Ga<sub>2</sub>Zn<sub>2</sub>Au<sub>7</sub> in C2/m by DFT (r2SCAN) => Ga 4p orbital occupancy per atom 2.4, E<sub>F</sub>-referenced center of mass of the occupied Ga 4p partial DOS -3.93 eV
La2SiCl2 in P-3m1 by r2SCAN+rVV10 => electron effective mass m<sub>n</sub>* (density of states) 1.1 m_0, effective density of states in the conduction band at 300 K 2.7e+19 per cm³, splitting between the lowest and second-lowest conduction bands 1.66 eV, effective hole mass 1.7 m_0, hole DOS mass m<sub>dh</sub> 4.6 m_0, N<sub>v</sub> at 300 K 2.5e+20 per cm³
InTl<sub>4</sub>Br<sub>5</sub> in I4/m, (110) face, 14.6 Å thick film by r2SCAN+SOC => conduction band minimum below the vacuum level 3.00 eV
NiP (nickel monophosphide) in Cmc2<sub>1</sub> by DFT (r2SCAN) => reflectivity at 450 nm 50 %, reflectivity at 550 nm 53 %, reflectivity at 633 nm 53 %, reflectivity at 650 nm 54 %
AgZnPS4 in Pna21, electrons by r2SCAN + SOC => S (300 K, doping 1e+18 cm⁻³) -577 μV/K, S (300 K, doping 1e+19 cm⁻³) -380 μV/K, S (300 K, doping 1e+20 cm⁻³) -196 μV/K, S (300 K, doping 1e+21 cm⁻³) -67 μV/K
Ti2MnOs in Fm-3m, (110) surface by DFT (r2SCAN) => surface energy γ 2.36 J m⁻²
PtMgTeO<sub>6</sub> in P4<sub>2</sub>nm by DFT (r2SCAN) => Bader partial charge averaged over Mg sites 1.77 e, Bader partial charge averaged over Pt sites 1.73 e, Bader partial charge averaged over Te sites 3.40 e, Bader partial charge averaged over O sites -1.15 e
La3Ga5TaO14 in P321 by DFT (r2SCAN) => width of the energy range where the principal components of Re ε differ in sign 0.46 eV, average interband ε₂ between 800 and 2500 nm 2.2
Ni2CuIn in Pmmn by DFT (r2SCAN) => E<sub>form</sub> -0.06 eV atom⁻¹
GeCl<sub>3</sub> in R-3, under an applied pressure of 3 GPa by evGW0@r2SCAN => computed E<sub>g</sub> 6.77 eV
TmTlTe<sub>2</sub> in R-3m, (10-14) face, terminated by Te over TlTm, from the bulk band edges by hybrid DFT (HSE06) (remark: 4f levels left out) => conduction band minimum below the vacuum level 3.05 eV
Au<sub>5</sub>Pd<sub>6</sub>Hf in Cmmm by DFT (r2SCAN) => mean atomic volume 16.3 Å³ per atom
Au<sub>2</sub>PtCa in P4/mmm by DFT (r2SCAN) => plasma frequency 4.94 eV, rms electron group velocity at E<sub>F</sub> 10.0 ×10⁵ m/s, ρλ 21.2 ×10⁻¹⁶ Ω m², smallest principal plasma frequency 4.28 eV, highest plasma frequency ω<sub>p</sub> in any direction 5.23 eV, resistivity–mean free path product along the best axis 18.9 ×10⁻¹⁶ Ω m²
Rh<sub>6</sub>MoV in P4/mmm by DFT (r2SCAN) => plasma frequency 5.45 eV, rms electron group velocity at E<sub>F</sub> 5.15 ×10⁵ m/s, ρλ 9.14 ×10⁻¹⁶ Ω m², smallest principal plasma frequency 5.22 eV, highest plasma frequency ω<sub>p</sub> in any direction 5.56 eV, resistivity–mean free path product along the best axis 8.88 ×10⁻¹⁶ Ω m²
BaSb<sub>2</sub>F<sub>12</sub> (barium hexafluoroantimonate) in P-1 by r2SCAN and r2SCAN+rVV10 => maximum polar-mode LO frequency ω<sub>LO</sub> 722 1/cm
P3121 Te(10-10) on P-31m BaSb2O6(11-20) by r2SCAN+rVV10 => work of separation W<sub>sep</sub> 0.411 J m⁻², shortest film–substrate distance 3.13 Å, potential step due to the interface dipole -0.355 eV